compound	space group	method	result
In2AlVO6	#187	r²SCAN	density 5.92 g/cm³; cohesive energy 5.37 eV/atom; states at Fermi level 0.155 per eV per atom
W2V2STe7	P3m1	r2SCAN+D3(BJ)	density 7.866 g/cm³; mean distance to the nearest neighbour 2.659 Å; lattice constant a 3.520 Å; lattice constant c 27.43 Å; mean distance from the W site to its 6 nearest neighbours 2.720 Å
Cu2NiWS6	P2/c	r2SCAN+rVV10	density 5.58 g/cm³; energy above competing phases 181 meV/atom; cohesive energy 4.35 eV/atom; states at Fermi level 0.41 per eV per atom
Ag2CdSiTe2Se2	#1	r2SCAN+rVV10	density 5.72 g/cm³; energy above competing phases 56 meV/atom; cohesive energy 3.16 eV/atom